Computed values

Ca3Ag4Ga2 in C2/m | DFT-r2SCAN | width of hyperbolic range 0.00 eV | mean interband ε2 from 800 to 2500 nm 46
trigonal Cd1 Cr1 F6 Ga1 in P312 | LDA+U (remark: doubtful: it relaxed to a cell whose proportions differ from the given one's by over 8%) | lowest optical phonon at the zone centre (negative if imaginary) 43.29 cm⁻¹
rhombohedral K1 Li6 O6 Ta1 in R-3m, for T = 600 K | DFT-r2SCAN | frequency below which heat is carried (50%) 75 cm-1 | frequency below which heat is carried (90%) 359 cm-1
triclinic Ag1 O3 Ti1 in P-1 | DFT-r2SCAN | elastic constant (C45) 3.2 GPa | elastic constant (C46) -0.9 GPa | elastic constant (C56) 7.1 GPa
Ca7Ce8Re8MnH48 in F-43m | DFT-r2SCAN | net magnetic moment 0.0 μB per atom
tetragonal Ag1 Cs3 Cu1 I1 in P4/mmm, (1,1) superlattice | MACE-MPA-0 (machine-learned potential) | elastic constant C44 1.88 GPa | Poisson's ratio (Hill average) 0.296 | longitudinal speed of sound in a polycrystal 1.885 km/s | transverse speed of sound in a polycrystal 1.015 km/s | elastic Debye temperature 93.63 K
Cs3Bi2I6Cl3 in P-3m1 | r2SCAN+rVV10 | cohesive energy 2.76 eV per atom
tetragonal C1 Ca1 Sn1 Y2 in P4/mmm | DFT-r2SCAN | mean interband ε2 from 800 to 2500 nm 13